LaHg2 (P6/mmm) by r2SCAN+rVV10 → cell volume V (3 atoms) 77.43 Å³, volume per atom 25.81 Å³